Computed values

When Sn3As2Te2S4 [R-3m] is calculated with HSE06+SOC, the Seebeck coefficient S_a of the undoped material at 300 K is 77 μV/K, the Seebeck coefficient S_a of the undoped material at 600 K is 51 μV/K and the Seebeck coefficient S_a of the undoped material at 900 K is 28 μV/K.
When orthorhombic Cs2 Pd3 S4 [Fmmm, #69] is calculated with r2SCAN+SOC (remark: The undoped crystal's own electrons and holes change the coefficient by 10 μV/K or more up to 10¹⁸ per cm³ at 900 K, and the second set's often at heavier doping and lower temperature too. Those values hang on the gap, and on giving electrons and holes the same relaxation time. r2SCAN usually makes a gap too narrow. HSE06 gives these bands a gap of 2.35 eV), the undoped Seebeck coefficient at 900 K is -659 μV/K.
We ran HSE06+SOC on rhombohedral Li2 Si1 [R-3m, #166] and found that its Seebeck coefficient S_a of the undoped material at 300 K is -2 μV/K, its Seebeck coefficient S_a of the undoped material at 600 K is -5 μV/K, its Seebeck coefficient S_a of the undoped material at 900 K is -7 μV/K, its intrinsic c-axis thermopower at 300 K is -4 μV/K, its intrinsic c-axis thermopower at 600 K is -9 μV/K and its intrinsic c-axis thermopower at 900 K is -14 μV/K.
We ran r2SCAN+SOC on orthorhombic Be1 Cd2 O3 [Cmc2₁, #36] (remark: The undoped crystal's own electrons and holes change the coefficient by 10 μV/K or more up to 10¹⁸ per cm³ at 900 K, and the second set's often at heavier doping and lower temperature too. Those values hang on the gap, and on giving electrons and holes the same relaxation time. r2SCAN usually makes a gap too narrow. HSE06 gives these bands a gap of 2.15 eV) and found that its undoped Seebeck coefficient at 900 K is -460 μV/K.
We ran HSE06+SOC on tetragonal Ba2 S2 Se2 Ti1 [I4/mmm, #139] and found that its Seebeck coefficient S_a of the undoped material at 300 K is -602 μV/K, its Seebeck coefficient S_a of the undoped material at 600 K is -342 μV/K, its Seebeck coefficient S_a of the undoped material at 900 K is -236 μV/K, its intrinsic c-axis thermopower at 300 K is 797 μV/K, its intrinsic c-axis thermopower at 600 K is 514 μV/K and its intrinsic c-axis thermopower at 900 K is 432 μV/K.